Within r2SCAN shifted to the HSE06 gap, CsAuF4 (Immm) is found to have an onset of direct absorption at 1 per μm of 4.80 eV, a computed onset above band gap of 0.24 eV, an onset of direct absorption at 10 per μm of 6.58 eV, a direct absorption at 589 nm of 0.00 per μm and an efficiency of an ideal solar cell 0.5 μm thick by direct absorption of 0.0 %. Within r2SCAN+rVV10 shifted to the HSE06 gap, monoclinic Al2PtBr8 (#12) is found to have an onset of direct absorption at 1 per μm of 3.40 eV, a computed onset above band gap of 0.14 eV, an onset of direct absorption at 10 per μm of 4.08 eV, a direct absorption at 589 nm of 0.00 per μm and an efficiency of an ideal solar cell 0.5 μm thick by direct absorption of 1.2 %.